Task: estimate the HSE result for Ir substituting for Rh (Ir_Rh) in Sr2Rh2Ga3 (C2/m) (1 in 8) (remark: doubtful: it includes the strain energy of another functional's geometry).
Answer: substitutional energy 0.26 eV

Task: estimate the GGA-PBEsol result for As substituting for Mg (As_Mg) in magnesium metasilicate post-perovskite (1 in 6).
Answer: substitutional energy 7.30 eV

Task: estimate the r2SCAN+SOC result for Cd substituting for Ga (Cd_Ga) (site 1 of 6) in Ga2NP (Cm) (1 in 12) (remark: doubtful: it includes the strain energy of another functional's geometry).
Answer: substitutional energy 1.45 eV

Q: What does SevenNet-0 (machine-learned potential) give for Bi substituting for Sb (Bi_Sb) in YbCuSb (Cmc2_1) (1 in 8) (remark: doubtful)?
A: The substitutional energy is 0.56 eV.

Task: estimate the HSE result for Mg substituting for Na (Mg_Na) (site 1 of 2) in weberite-type Na2Te2O7 (1 in 8) (remark: doubtful: it includes the strain energy of another functional's geometry).
Answer: substitutional energy -1.09 eV

Q: What does AM05 give for Co substituting for Ni (Co_Ni) (next to 3 Ge and 3 Si) in Pt4Ni4Ge5Si3 (Cm) (1 in 8) (remark: doubtful: it includes the strain energy of another functional's geometry)?
A: The substitutional energy is -0.15 eV.

Task: estimate the mBEEF result for Ge substituting for O (Ge_O) (site 4 of 5) in monoclinic indium vanadate (C2/m) (1 in 16) (remark: doubtful: it includes the strain energy of another functional's geometry).
Answer: substitutional energy 4.37 eV

Q: What does GGA-PBEsol give for Fe substituting for Hf (Fe_Hf) in HfPt2Ni (P4/mmm) (1 in 8)?
A: The substitutional energy is 2.97 eV.

Task: estimate the SevenNet-0 (machine-learned potential) result for Ag substituting for Cu (Ag_Cu) (next to 3 Cu and 9 Pt) in Pt2Cu (P3m1) (1 in 12).
Answer: substitutional energy 0.34 eV

Task: estimate the HSE result for Si substituting for N (Si_N) (site 1 of 5) in InAl5N5As (P3m1) (1 in 15).
Answer: substitutional energy 4.21 eV

Q: What does GGA-PBEsol give for Li substituting for Na (Li_Na) in NaC (sodium carbide) (Immm) (1 in 16)?
A: The substitutional energy is -0.20 eV.

Q: What does r2SCAN+rVV10 give for In substituting for Si (In_Si) in Cu2ZnSiSe4 (copper zinc silicon selenide) (Pmn2_1) (1 in 4)?
A: The substitutional energy is -0.10 eV.